DFT results

crystal; space group; method; remark; result
rhombohedral GaPt3; R-3m, rhombohedral; HSE; -; "unit cell volume (hexagonal axes) 177.9 Å³; number of formula units Z 3"
monoclinic Rh4Y3CeP4; C2, monoclinic; GGA-PBEsol; -; "volume of the conventional unit cell 436.4 Å³; number of formula units Z 2"
Ti4MoB2HTe; C2/m; r²SCAN; -; "unit cell volume 450.7 Å³; number of atoms in the cell 36; volume per atom 12.52 Å³"
titanite-type AlCaSiO4F; -; r²SCAN; -; cell volume V (32 atoms) 344.3 Å³
rhombohedral PdNiCoIrSi8; R3m, rhombohedral; GGA-PBE; -; "unit cell volume (hexagonal axes, Z = 3) 521.1 Å³; volume per atom 14.47 Å³"
orthorhombic Pt2GeSi; Pmn2_1, orthorhombic; GGA-PBE; -; "unit cell volume 128.9 Å³; number of formula units Z 2"
PbCdGeSe4; I-4; GGA-PBEsol; -; "volume of the unit cell 424.2 Å³; number of atoms in the cell 14; volume per atom 30.30 Å³"
Heusler AlRu2Ta; -; LDA; -; cell volume (Z = 4) 224.8 Å³
Zr3Co4Zn; R-3m; GGA-PBEsol; -; "unit cell volume (hexagonal axes) 347.6 Å³; number of formula units Z 3; volume per atom 14.48 Å³"
rock-salt CrN; Fm-3m; GGA-PBE; not the ground state; "unit-cell volume 71.28 Å³; number of atoms in the cell 8; volume per atom 8.910 Å³"
rhombohedral ordered GaTe0.5S0.5; R3m, rhombohedral; PBEsol+D3; -; "volume of the unit cell (hexagonal axes) 303.8 Å³; number of atoms in the cell 12"
monoclinic In2MgCaI6; Pm, monoclinic; rVV10; -; "cell volume V 392.7 Å³; number of formula units Z 1; volume per atom 39.27 Å³"
hexagonal ThYB4; P6/mmm, hexagonal; r²SCAN; -; conventional cell volume (6 atoms) 77.10 Å³
tetragonal TiTe3; P4/mmm, tetragonal; GGA-PBEsol; -; "unit cell volume 109.8 Å³; number of formula units Z 1"
trigonal CaLi4Si2S2; P-3m1, trigonal; r²SCAN; -; "unit-cell volume 161.0 Å³; number of formula units Z 1"
W3Ru; Pm-3m; GGA-PBEsol; -; conventional cell volume (4 atoms) 60.93 Å³
cubic SnCo2Nb; -; HISS; -; "volume of the unit cell 234.4 Å³; number of formula units Z 4"
triclinic ordered TiGe0.125Si0.875; P-1, triclinic; OFR2; -; "cell volume V 471.7 Å³; number of atoms in the cell 32; volume per atom 14.74 Å³"
monoclinic MoVGe4; C2/m, monoclinic; PET-OMat-S (machine-learned potential); -; conventional cell volume (Z = 2) 181.7 Å³
tetragonal Ni8AuPtV2; P-4m2, tetragonal; MACE-MPA-0 (machine-learned potential); -; "cell volume V 147.4 Å³; number of formula units Z 1"
cubic Rh2LiSb; Fm-3m, cubic; r2SCAN+rVV10; -; "unit cell volume (16 atoms) 228.5 Å³; volume per atom 14.28 Å³"
triclinic Ga3FeO6; P-1, triclinic; r2SCAN+U; -; "volume of the conventional unit cell 213.4 Å³; number of atoms in the cell 20"
cubic Rh7Gd4Sb6; Im-3m, cubic; PBE+U; -; "volume of the conventional unit cell 689.9 Å³; number of formula units Z 2"
tetragonal SnRh2Y; I4/mmm, tetragonal; PET-OMAD-S (machine-learned potential); -; volume of the unit cell (Z = 2) 140.6 Å³
tetragonal W8Pr4Si8C3; P4/mmm, tetragonal; r²SCAN; -; "volume of the conventional unit cell 386.2 Å³; number of atoms in the cell 23; volume per atom 16.79 Å³"
SbPbAsO6; P312; GGA-PBE; -; volume of the unit cell (Z = 1) 129.1 Å³
tetragonal CuCo2Ti3; P4/mmm, tetragonal; PET-OMat-S (machine-learned potential); -; "volume of the unit cell 81.82 Å³; number of atoms in the cell 6"
Ga3P2As; Cc; r2SCAN+D4; -; cell volume V (24 atoms) 498.8 Å³
α-Hf; -; GGA-PBE; -; conventional cell volume (2 atoms) 45.08 Å³
hexagonal In3AuPt2Gd3; P-62m, hexagonal; r²SCAN; -; "unit cell volume 201.9 Å³; number of atoms in the cell 9; volume per atom 22.43 Å³"
hexagonal AlBN2; P-6m2, hexagonal; rev-vdW-DF2; -; "volume of the conventional unit cell (Z = 1) 45.46 Å³; volume per atom 11.37 Å³"
graphite (C); P6_3/mmc, hexagonal; rev-vdW-DF2; -; cell volume (4 atoms) 34.80 Å³